First-principles data

orthorhombic CoMnGe(010) in Pnma, no. 62, film thickness 3.7 Å / r2SCAN / workfunction 4.16 eV
Ba2P2S6 in P21/c, at 300 K / r2SCAN+rVV10 / median mean free path of heat carriers 40 nm / κ-weighted median phonon speed 1.9 km/s / median lifetime of the phonons responsible for heat conduction 18 ps
Cs3RbBr4 in Cmmm / r2SCAN with spin–orbit coupling / spin-orbit-induced spin splitting in the valence band 0.00 meV / k-linear spin-splitting coefficient of the valence band 0.00 eV Å / magnitude of the conduction-band spin splitting 0.00 meV / spin-splitting parameter α of the conduction band 0.00 eV Å
cubic AlRuFeNb in F-43m, no. 216 / r2SCAN / electron effective mass 0.21 m_e